r2SCAN predicts that scandium orthoniobate [I41/a, tetragonal] has an E above hull of 30 meV per atom, an E_coh of 6.97 eV atom⁻¹ and a D_calc of 5.11 g/cm³.
r2SCAN predicts that Ag1 O6 Te1 Zr1 [C2/c, monoclinic] has an E above hull of 87 meV per atom, an E_coh of 4.74 eV atom⁻¹, a D_calc of 5.80 g/cm³ and a formation enthalpy with spin-orbit coupling of -1.638 eV atom⁻¹.
r2SCAN predicts that sodium lanthanum double sulfate [P-1, triclinic] has an E above hull of 0.0 meV per atom, an E_coh of 5.07 eV atom⁻¹ and a D_calc of 3.90 g/cm³.
r2SCAN gives K3RhV2O8 [P-3m1] an E above hull of 8 meV per atom, an E_coh of 5.07 eV atom⁻¹ and a D_calc of 3.69 g/cm³.